First-principles data

Calculations on InGa2P2Sb in #44 with LDA yield a volume of the conventional unit cell (Z = 2) of 285.9 Å³ and a volume per atom of 23.83 Å³.
With r2SCAN+rVV10, we obtain for KMg2Pt in Cmcm a conventional cell volume (Z = 4) of 429.3 Å³ and a volume per atom of 26.83 Å³.
With SevenNet-0 (machine-learned potential), we obtain for Cd2AsBr in #156 a unit cell volume (Z = 1) of 132.1 Å³.
With GGA-PBEsol, we obtain for Ti2C in P-3m1 a unit-cell volume (Z = 1) of 38.83 Å³ and a volume per atom of 12.94 Å³.
With GFN1-xTB (tight binding), we obtain for InAl2P2As in #119 a volume of the conventional unit cell (12 atoms) of 274.4 Å³ and a volume per atom of 22.87 Å³.
Calculations on Ba2TiS4 in Pnma with r²SCAN yield a unit cell volume (Z = 4) of 782.3 Å³.
Calculations on wurtzite-derived Zn2PN3 with r2SCAN+rVV10 yield a volume of the unit cell of 248.9 Å³ and a number of formula units Z of 4.
Calculations on La2BiAl3O9 in P-3m1 with GGA-PBE yield a cell volume of 165.5 Å³ and a number of formula units Z of 1.
With GGA-PBEsol, we obtain for rock-salt GaN in #225 a cell volume V of 75.29 Å³ and a number of formula units Z of 4.
With GGA-PBEsol, we obtain for Cd4As2S in #156 a cell volume V (7 atoms) of 199.4 Å³.
With r2SCAN+rVV10, we obtain for Cs2Te2S in #62 a conventional cell volume (Z = 4) of 782.2 Å³.
Calculations on Ta2V3N5 in #187 with SevenNet-l3i5 (machine-learned potential) yield a volume of the unit cell of 98.23 Å³ and a number of atoms in the cell of 10.
Calculations on MnCl2 in #164 with r2SCAN+U yield a volume of the conventional unit cell (3 atoms) of 72.69 Å³.
Calculations on Cs2BiIO6 in Fm-3m with r2SCAN+rVV10 yield a unit cell volume (40 atoms) of 634.4 Å³ and a volume per atom of 15.86 Å³.
Calculations on SrI2 in Fd-3m with r2SCAN+rVV10 yield a cell volume of 2263 Å³ and a number of formula units Z of 16.
With r²SCAN, we obtain for K2IF in #129 a unit cell volume (8 atoms) of 248.8 Å³.
With r2SCAN+D3(BJ), we obtain for ScHfAu4 in #123 a conventional cell volume (Z = 1) of 108.0 Å³ and a volume per atom of 18.00 Å³.
Calculations on C4H9NO2Se in P-1 with r2SCAN+D3(BJ) yield a cell volume V of 300.9 Å³, a number of atoms in the cell of 34 and a volume per atom of 8.851 Å³.
With LDA, we obtain for AlIn2P3 in #182 a unit cell volume (Z = 2) of 226.3 Å³.
Calculations on monoclinic Ba2BiSbO6 with GGA-PBE yield a volume of the conventional unit cell (20 atoms) of 322.9 Å³.
Calculations on Y2RuGe2 in C2/m with r²SCAN yield a unit-cell volume of 412.8 Å³, a number of atoms in the cell of 20 and a volume per atom of 20.64 Å³.
Calculations on InGaAlAs3 in #8 with GGA-PBE yield a unit-cell volume of 305.5 Å³, a number of atoms in the cell of 12 and a volume per atom of 25.46 Å³.
Calculations on Sr2IrGaO6 in #12 with GGA-PBEsol yield a volume of the conventional unit cell (20 atoms) of 238.1 Å³ and a volume per atom of 11.90 Å³.
Calculations on ZrV3O9 in Cc with r2SCAN+U yield a unit cell volume of 884.0 Å³ and a number of atoms in the cell of 52.